Crystal & Symmetry & Method & Result \\
\hline
Y$_7$IrSe$_5$ (yttrium iridium selenide) & Cmc2$_1$ & r2SCAN+rVV10 & volume of the conventional unit cell (Z = 4) 1280 Å³ \\
zincblende ZnTe & - & PBE & volume of the conventional unit cell 234.1 Å³; number of formula units Z 4 \\
X2-Lu$_2$SiO$_5$ & - & r2SCAN & cell volume 819.2 Å³; number of atoms in the cell 64; volume per atom 12.80 Å³ \\
Ba6Rh2Ag & C2/m & r2SCAN+rVV10 & unit cell volume (Z = 2) 784.3 Å³ \\
PtRhSe2 & R3m & rev-vdW-DF2 & unit cell volume (hexagonal axes, 12 atoms) 236.0 Å³ \\
tetragonal PdBi$_2$ & - & r2SCAN & volume of the unit cell 151.5 Å³; number of atoms in the cell 6 \\
LuHfC$_2$ (lutetium hafnium carbide) & R$\bar{3}$m & r2SCAN & volume of the unit cell (hexagonal axes, 12 atoms) 160.8 Å³; volume per atom 13.40 Å³ \\
V$_5$Os intermetallic & Cmmm & HSE06 & cell volume V (12 atoms) 156.4 Å³; volume per atom 13.04 Å³ \\
CaIr4Si2 & P42/mnm & r2SCAN & cell volume 219.8 Å³; number of atoms in the cell 14; volume per atom 15.70 Å³ \\
ordered Rb$_{0.5}$Li$_{0.5}$NH$_2$ & Pnma & r2SCAN+rVV10 & unit cell volume 328.0 Å³; number of atoms in the cell 32 \\
BaPt intermetallic & R$\bar{3}$m & r2SCAN+rVV10 & unit cell volume (hexagonal axes) 446.3 Å³; number of atoms in the cell 12 \\
MnCrTe2 & P-3m1 & PBE & conventional cell volume 90.68 Å³; number of atoms in the cell 4; volume per atom 22.67 Å³ \\